{"formula": "SrSbSe3", "sg": "R-3", "xc": "PBE+D3(BJ)", "cell volume (hexagonal axes, 30 atoms) [Å³]": 943.8, "volume per atom [Å³]": 31.46}
{"formula": "monoclinic GeNiSb", "sg": "P2_1/c", "xc": "r²SCAN+rVV10", "unit-cell volume (12 atoms) [Å³]": 213.7}
{"formula": "tetragonal Au5F8La", "sg": "I-4m2", "xc": "r2SCAN", "unit cell volume [Å³]": 511.0, "number of formula units Z": 2, "volume per atom [Å³]": 18.25}
{"formula": "tetragonal CoSiTa4", "sg": "I422", "xc": "r2SCAN", "unit cell volume (12 atoms) [Å³]": 188.4}
{"formula": "diamond cubic tin", "xc": "PBE", "unit cell volume (8 atoms) [Å³]": 294.2}
{"formula": "orthorhombic ordered Sn0.5Si0.5O2", "sg": "P2_12_12", "xc": "PBEsol", "unit cell volume (12 atoms) [Å³]": 116.9}
{"formula": "YTa3Se6", "sg": "P6322", "xc": "r2SCAN", "cell volume [Å³]": 452.8, "number of atoms in the cell": 20}
{"formula": "tetragonal Cl5CsLi2Pb", "sg": "P4/mmm", "xc": "r²SCAN+rVV10", "volume of the unit cell (Z = 1) [Å³]": 222.9, "volume per atom [Å³]": 24.77}